First-principles data

r2SCAN meta-GGA run on TaZnGa2 (P4/mmm) finished: atomic volume = 15.3 Å^3/atom
HSE06 hybrid DFT run on MnGaF5 (Immm) finished: maximum absolute site-projected moment within Mn spheres = 4.17 μB
HSE06 hybrid DFT run on Rb2PbCr2O8 (R-3m) finished: calculated smallest direct band-gap energy Eg,dir = 3.86 eV, bandgap calculated with spin–orbit coupling (SOC) = 3.42 eV, calculated spin-orbit-corrected direct band-gap energy = 3.63 eV
r2SCAN meta-GGA run on CrPd12Zn3 (P4/mmm) finished: Cr 3d contribution to N(EF) in states per eV per Cr atom = 1.18, Pd 4d contribution to N(EF) in states per eV per Pd atom = 1.09, Zn 3d contribution to N(EF) in states per eV per Zn atom = 0.013
r2SCAN meta-GGA run on Sr3WCr2MnCu2 (P-3m1), NSP calculation finished: ρ_calc = 5.42 g/cm3, cohesive energy Ec = 3.27 eV atom⁻¹, Fermi-level density of states = 0.938 per eV per atom
r2SCAN with HSE06 band edges run on rhombohedral perovskite BiAlO3, V(O) center finished: trap level Et − Ev (2+/0) = 2.98 eV, trap depth Ec − Et (2+/0) = 1.16 eV, trap level Et − Ev (0/2−) = 3.92 eV, trap depth Ec − Et (0/2−) = 0.22 eV
r2SCAN meta-GGA run on Sr7CaRh2O12 (R32) finished: B0 = 108 GPa
r2SCAN+U run on BaNi2(AsO4)2 (R-3), (01-12)-oriented surface, terminated by O over Ni finished: surface energy = 0.74 J/m2